Simulation summary

When SrPtIn4 (Cmcm, #63) is calculated with r2SCAN meta-GGA, the unit cell volume is 590.2 Å³ and the number of formula units Z is 4.

We ran r2SCAN meta-GGA on ω-niobium (P6/mmm, #191) and found that its unit cell volume is 55.14 Å³ and its number of atoms in the cell is 3.

When La2IrGaSb (P4/mmm, #123) is calculated with MACE-MPA-0 (machine-learned potential), the unit cell volume (Z = 1) is 149.0 Å³.

We ran r2SCAN+rVV10 on K2TaNCl4 (P4mm, #99) and found that its unit cell volume (Z = 1) is 199.7 Å³.

When Zr4CuO2 (P6_3/mmc, #194) is calculated with r2SCAN meta-GGA, the unit cell volume (14 atoms) is 220.1 Å³.

We ran DFT (PBEsol) on Z phase (TaCrN) and found that its unit cell volume (6 atoms) is 65.18 Å³ and its volume per atom is 10.86 Å³.

When Co2FeRuS5 (Cm, #8) is calculated with r2SCAN+rVV10, the unit cell volume is 297.7 Å³ and the number of atoms in the cell is 18.

We ran r2SCAN+rVV10 on LiMn2I6 (C2/m) and found that its unit cell volume is 589.3 Å³ and its number of atoms in the cell is 18.

When P2BrCl7 (Cm, #8) is calculated with r2SCAN+rVV10, the unit cell volume is 587.4 Å³ and the number of formula units Z is 2.

When beta-germanium disulfide is calculated with PBE+D3, the unit cell volume is 1223 Å³, the number of atoms in the cell is 48 and the volume per atom is 25.47 Å³.

When Si-wadeite (potassium tetrasilicate) is calculated with revPBE+D3, the unit cell volume (30 atoms) is 365.7 Å³ and the volume per atom is 12.19 Å³.

We ran HSE06 hybrid DFT on Rb3AsTeSeS2 (P2_1/c, #14) and found that its unit cell volume is 1226 Å³ and its number of atoms in the cell is 32.

When Ag5Li3 (P4/mmm, #123) is calculated with r2SCAN meta-GGA, the unit cell volume (Z = 1) is 140.0 Å³.

We ran PET-OMAD-S+D3(BJ) (machine-learned potential) on Cd2Zn3S3Se2 (Imm2, #44) and found that its unit cell volume is 437.9 Å³ and its number of atoms in the cell is 20.

We ran rev-vdW-DF2 on AsH (Ama2, #40) (remark: doubtful: it relaxed to a cell whose proportions differ from the given one's by over 8%) and found that its unit cell volume (8 atoms) is 131.5 Å³.

We ran r2SCAN meta-GGA on ZrFeSi (Pnma, #62) and found that its unit cell volume (Z = 4) is 184.8 Å³ and its volume per atom is 15.40 Å³.